formula  symmetry  method  remark  result
2H-silicon carbide  P63mc  RPBE  -  cell volume V (Z = 2) 42.76 Å³
Zr3NbTe8  R-3m  r2SCAN+D3(BJ)  -  unit cell volume (hexagonal axes) 1101 Å³; number of atoms in the cell 36
TlAsCl4  Cmmm  AM05  -  unit cell volume 374.1 Å³; number of atoms in the cell 12
SrAg3Ga2  P6/mmm  GGA-PBEsol  -  conventional cell volume (Z = 1) 121.4 Å³
Ni4SnSiO8  F-43m  r²SCAN  -  volume of the unit cell 571.7 Å³; number of formula units Z 4
LiAg3Bi4Zr2O8Se4  C222  MACE-MPA-0 (machine-learned potential)  -  unit cell volume 729.1 Å³; number of formula units Z 2
hafnium orthosilicate  P-4m2  r²SCAN  -  cell volume (Z = 1) 60.57 Å³
TiNiSi-type LaPtSn  -  r²SCAN  -  unit-cell volume (Z = 4) 290.0 Å³
HgMg2STe2  P3m1  GGA-PBE  -  unit cell volume (Z = 1) 186.9 Å³
BaSrMgMoO6  F-43m  GGA-PBEsol  -  unit cell volume (40 atoms) 505.6 Å³
SrCaTeO5  P1  HSE  -  unit cell volume (8 atoms) 126.2 Å³
BiSbTe2Cl2  Pm  r2SCAN+D3(BJ)  -  volume of the unit cell 193.6 Å³; number of atoms in the cell 6; volume per atom 32.26 Å³
ScInN2  Pmn21  PET-OMAD-S (machine-learned potential)  -  volume of the unit cell 118.5 Å³; number of formula units Z 2
MoSi2  Pnma  PET-OMat-S (machine-learned potential)  -  cell volume 171.3 Å³; number of formula units Z 4; volume per atom 14.28 Å³
TmZr2Sn  Cmcm  r²SCAN  -  cell volume 402.1 Å³; number of formula units Z 4; volume per atom 25.13 Å³
YCuNiS4  P4122  r2SCAN+rVV10  -  volume of the unit cell (Z = 4) 523.3 Å³; volume per atom 18.69 Å³
HfTiNb4  P-1  r²SCAN  -  cell volume V (6 atoms) 111.4 Å³
BaSr3Mg2As3P  Cm  r²SCAN  -  volume of the conventional unit cell 587.7 Å³; number of formula units Z 2
Ba2BiTaO6  R-3  HSEsol  -  conventional cell volume (hexagonal axes, 30 atoms) 459.3 Å³
CsCdClBr2  P21/m  WC  -  cell volume V (Z = 2) 338.2 Å³; volume per atom 33.82 Å³
V6PtSi  Pm-3  r²SCAN  -  unit cell volume 106.1 Å³; number of formula units Z 1
CrCo5  Cmmm  GGA-PBEsol  doubtful  cell volume (12 atoms) 123.3 Å³; volume per atom 10.27 Å³
K3AlO3  C2/m  r²SCAN  -  volume of the conventional unit cell 480.5 Å³; number of atoms in the cell 28
BV2  P-3m1  PET-MAD-S 1.6 (machine-learned potential)  -  volume of the unit cell 34.12 Å³; number of atoms in the cell 3